DFT results

When the 121Sb Mössbauer spectrum of MgPd<sub>4</sub>PtSb (P4/mmm) is calculated with r²SCAN, the Sb IS vs. InSb is 1.74 mm/s, the Mössbauer quadrupole coupling of antimony is 1.25 mm/s, the electric field gradient V<sub>zz</sub> at Sb is -2.85 ×10²¹ V/m² and the EFG asymmetry parameter η at the Sb site is 0.00.

We ran r²SCAN on the 121Sb Mössbauer spectrum of Ca<sub>8</sub>Pt<sub>2</sub>Sb (C2/m) and found that its Sb IS vs. InSb is 0.76 mm/s, its Mössbauer quadrupole coupling of antimony is -6.24 mm/s, its electric field gradient V<sub>zz</sub> at Sb is 14.2 ×10²¹ V/m² and its EFG asymmetry parameter η at the Sb site is 0.63.

We ran r²SCAN on the 121Sb Mössbauer spectrum of Nb<sub>4</sub>InC<sub>2</sub>Sb (P-6m2) and found that its Sb IS vs. InSb is 0.66 mm/s, its Mössbauer quadrupole coupling of antimony is 7.02 mm/s, its electric field gradient V<sub>zz</sub> at Sb is -16.0 ×10²¹ V/m² and its EFG asymmetry parameter η at the Sb site is 0.00.

We ran r2SCAN+rVV10 on the 121Sb Mössbauer spectrum of SrCd<sub>2</sub>Sb<sub>2</sub> (P-3m1) and found that its Sb IS vs. InSb is 0.96 mm/s, its Mössbauer quadrupole coupling of antimony is 0.95 mm/s, its electric field gradient V<sub>zz</sub> at Sb is -2.16 ×10²¹ V/m² and its EFG asymmetry parameter η at the Sb site is 0.00.

When the 121Sb Mössbauer spectrum of LaPdSbH (P3m1) is calculated with r²SCAN, the Sb IS vs. InSb is 1.61 mm/s, the Mössbauer quadrupole coupling of antimony is 3.45 mm/s, the electric field gradient V<sub>zz</sub> at Sb is -7.86 ×10²¹ V/m² and the EFG asymmetry parameter η at the Sb site is 0.00.

When the 121Sb Mössbauer spectrum of YbFe<sub>4</sub>Sb<sub>12</sub> skutterudite is calculated with r²SCAN, the Sb IS vs. InSb is -0.66 mm/s, the Mössbauer quadrupole coupling of antimony is 7.79 mm/s, the electric field gradient V<sub>zz</sub> at Sb is -17.8 ×10²¹ V/m² and the EFG asymmetry parameter η at the Sb site is 0.41.

We ran r2SCAN+rVV10 on the 121Sb Mössbauer spectrum of Y<sub>5</sub>Sn<sub>2</sub>Sb<sub>2</sub> (Cmce) and found that its Sb IS vs. InSb is 1.54 mm/s, its Mössbauer quadrupole coupling of antimony is 1.89 mm/s, its electric field gradient V<sub>zz</sub> at Sb is -4.32 ×10²¹ V/m² and its EFG asymmetry parameter η at the Sb site is 0.52.

We ran r²SCAN on the 121Sb Mössbauer spectrum of Zr<sub>6</sub>MoSb<sub>2</sub> (P-62m) and found that its Sb IS vs. InSb is 2.12 mm/s, its Mössbauer quadrupole coupling of antimony is -0.39 mm/s, its electric field gradient V<sub>zz</sub> at Sb is 0.90 ×10²¹ V/m² and its EFG asymmetry parameter η at the Sb site is 0.00.

When the 121Sb Mössbauer spectrum of Hf6FeSb2 (P-62m) is calculated with r²SCAN, the Sb IS vs. InSb is 2.36 mm/s, the Mössbauer quadrupole coupling of antimony is 0.90 mm/s and the electric field gradient V<sub>zz</sub> at Sb is -2.05 ×10²¹ V/m².

When the 121Sb Mössbauer spectrum of Nd<sub>2</sub>Sb (I4/mmm) is calculated with r2SCAN+rVV10, the Sb IS vs. InSb is 1.65 mm/s.

When the 121Sb Mössbauer spectrum of Fe<sub>4</sub>InSb<sub>12</sub> (Im-3) is calculated with r²SCAN, the Sb IS vs. InSb is -0.86 mm/s, the Mössbauer quadrupole coupling of antimony is 8.24 mm/s, the electric field gradient V<sub>zz</sub> at Sb is -18.8 ×10²¹ V/m² and the EFG asymmetry parameter η at the Sb site is 0.62.

When the 121Sb Mössbauer spectrum of SrPd<sub>2</sub>Sb (Pna2<sub>1</sub>) is calculated with r²SCAN, the Sb IS vs. InSb is 1.82 mm/s, the Mössbauer quadrupole coupling of antimony is -6.20 mm/s, the electric field gradient V<sub>zz</sub> at Sb is 14.1 ×10²¹ V/m² and the EFG asymmetry parameter η at the Sb site is 0.42.

When the 121Sb Mössbauer spectrum of chalcopyrite CdSnSb<sub>2</sub> is calculated with r2SCAN+rVV10, the Sb IS vs. InSb is -0.10 mm/s, the Mössbauer quadrupole coupling of antimony is 10.81 mm/s, the electric field gradient V<sub>zz</sub> at Sb is -24.7 ×10²¹ V/m² and the EFG asymmetry parameter η at the Sb site is 0.68.

We ran r²SCAN on the 121Sb Mössbauer spectrum of BiSbO<sub>4</sub> (P2<sub>1</sub>/c) and found that its Sb IS vs. InSb is 7.57 mm/s, its Mössbauer quadrupole coupling of antimony is 6.66 mm/s, its electric field gradient V<sub>zz</sub> at Sb is -15.2 ×10²¹ V/m² and its EFG asymmetry parameter η at the Sb site is 0.16.